First-principles data

Cd2SnGeO6 [R3] | MACE-MPA-0 (machine-learned potential) | cell volume (hexagonal axes): 380.6 Å³ | number of formula units Z: 3 | volume per atom: 12.69 Å³
SiH2BrF [Cmc21] | rev-vdW-DF2 | cell volume (20 atoms): 378.8 Å³ | volume per atom: 18.94 Å³
CsPb [#86] | DFT-r2SCAN | volume of the unit cell: 1004 Å³ | number of atoms in the cell: 16 | volume per atom: 62.72 Å³
Cs₂HfO₄ [#63] | DFT-r2SCAN | cell volume: 546.3 Å³ | number of formula units Z: 4
KFeSe2 [C2/m] | DFT-r2SCAN | cell volume V: 461.8 Å³ | number of formula units Z: 4 | volume per atom: 28.86 Å³
Ga₅N₆Sc [#12] | DFT-r2SCAN | unit cell volume (Z = 2): 235.0 Å³
PtSe₄Sn [#10] | PBE+D3(BJ) | unit-cell volume: 134.8 Å³ | number of formula units Z: 1
Nd2Te3 [Pnma] | DFT-r2SCAN | cell volume V: 661.4 Å³ | number of formula units Z: 4
C54 titanium disilicide | DFT-PBEsol | cell volume V: 331.1 Å³ | number of formula units Z: 8 | volume per atom: 13.80 Å³
Cs2KIrI6 [Fm-3m] | r2SCAN+rVV10 | unit cell volume (Z = 4): 1678 Å³ | volume per atom: 41.94 Å³
CeGeNi [#194] | DFT-r2SCAN | cell volume: 114.7 Å³ | number of atoms in the cell: 6
double perovskite barium ferromolybdate | DFT-r2SCAN | unit cell volume: 525.3 Å³ | number of formula units Z: 4
Ca2Ge [Pnma] | PET-OMat-S (machine-learned potential) | cell volume V (12 atoms): 339.5 Å³
In₂MgN₄Si [#121] | DFT-HSE06 | unit-cell volume (Z = 2): 205.8 Å³
Bi₂F₄HgSn₂ [#139] | DFT-r2SCAN | unit cell volume (18 atoms): 450.0 Å³ | volume per atom: 25.00 Å³
S₄SiTe [#10] | PET-MAD-S 1.6+D3(BJ) (machine-learned potential) | volume of the conventional unit cell: 127.8 Å³ | number of formula units Z: 1 | volume per atom: 21.31 Å³
GeSe₄Sn [#14] | MACE-MPA-0 (machine-learned potential) | volume of the conventional unit cell: 329.1 Å³ | number of formula units Z: 2
F₆MoTlZn [#74] | r2SCAN+U | volume of the unit cell: 610.2 Å³ | number of atoms in the cell: 36
Ca3WO6 [P21/c] | DFT-PBEsol | cell volume (20 atoms): 253.5 Å³ | volume per atom: 12.68 Å³
Ca6SiGe5 [C2] | DFT-r2SCAN | unit cell volume: 588.4 Å³ | number of formula units Z: 2
Sc2H3 [P-4m2] | DFT-PBEsol | unit cell volume: 52.45 Å³ | number of formula units Z: 1 | volume per atom: 10.49 Å³
SiGe7 [P-43m] | PET-MAD-S 1.6 (machine-learned potential) | unit cell volume: 180.4 Å³ | number of formula units Z: 1
Cu₂MgPbTe₄ [#121] | DFT-HSE06 | volume of the conventional unit cell: 494.8 Å³ | number of formula units Z: 2
MgTe (magnesium telluride) [#36] | DFT-PBEsol | unit cell volume (Z = 4): 267.1 Å³
Ba3SrO4 [Cmmm] | MACE-MPA-0 (machine-learned potential) | cell volume V: 332.3 Å³ | number of atoms in the cell: 16
WC-type zirconium monotelluride | DFT-r2SCAN | unit cell volume: 48.52 Å³ | number of atoms in the cell: 2
AuScTe₂ [#166] | DFT-PBEsol | cell volume (hexagonal axes): 376.8 Å³ | number of formula units Z: 3
KCaBi [P4/nmm] | PBEsol+D3(BJ) | unit cell volume: 222.5 Å³ | number of atoms in the cell: 6
PdTa [#129] | DFT (LDA) | cell volume V: 62.92 Å³ | number of formula units Z: 2 | volume per atom: 15.73 Å³
Ta8Rh [I4/mmm] | PET-OMat-S (machine-learned potential) | cell volume V (Z = 2): 319.1 Å³
CsN₃O₆Ti₆ [#162] | DFT-r2SCAN | cell volume (Z = 1): 221.6 Å³ | volume per atom: 13.85 Å³
AlLiRu₁₆Zn₂ [#12] | DFT-r2SCAN | unit cell volume: 1086 Å³ | number of atoms in the cell: 80